Formula, Space group, Theory, CIE 1976 lightness, a* (CIELAB colour), CIE b*, CIELAB chroma C*
Ca2Pd4Ge3Bi, P-4m2, DFT-r2SCAN, 84, -6, 27, 28
Au9 Ca3 Sb2, Immm, DFT-r2SCAN, 84, -1, 6, 6
Au1 Ba2 Ge3 Zn4, P-4m2, DFT-r2SCAN, 77, -2, -1, 2
Ga1 Ti1 Zr1, P63/mmc, DFT-r2SCAN, 77, -1, 0.00, 1
Ta3Nb4Sn, P4/mmm, DFT-r2SCAN, 78, 2, 7, 7
Ga1 Mg4 Sn4, I4/mmm, DFT-r2SCAN, 93, 1, -1, 1
Er5Ni2Te2, Cmcm, DFT-r2SCAN, 70, -3, 4, 5
Pd3 Y2, Immm, DFT-r2SCAN, 72, -1, 2, 2
Cu2 Sc1 Zn9, I41/amd, DFT-r2SCAN, 81, 3, -2, 4
Ni5 Si4 Y2, Fmmm, DFT-r2SCAN, 68, 3, -2, 4
Ag3 Mg2 Sn1, P2/m, DFT-r2SCAN, 89, 0.00, -1, 1
AuSb3, Cmmm, r²SCAN+rVV10, 96, 0.00, 1, 1
Ag4 Ba3 Sn4, Immm, DFT-r2SCAN, 70, 7, 1, 7
Al1 Pd3 Y4, Pmm2, DFT-r2SCAN, 79, -3, 12, 12
Y4C2BiS, P-6m2, DFT-r2SCAN, 70, -2, 4, 4
Ca1 Cu6 O8, Fm-3m, DFT-r2SCAN, 53, 10, -11, 15